LaSnPb2 (space group P4/mmm)
functional: PET-OMat-S (machine-learned potential)
unit cell volume (4 atoms): 119.7 Å³
volume per atom: 29.92 Å³